Computed values

Calculations on W₉H₁₁ (R-3m) with r²SCAN yield a conventional cell volume (hexagonal axes) of 496.2 Å³ and a number of atoms in the cell of 60.
Calculations on Sc₂InAlN₄ (R-3m) with GGA-PBE yield a conventional cell volume (hexagonal axes) of 269.5 Å³, a number of atoms in the cell of 24 and a volume per atom of 11.23 Å³.